Calculated properties

[PBE+U] Rb2Mn2O3F2 [C2/m]: cell volume V (36 atoms) = 717.5 Å³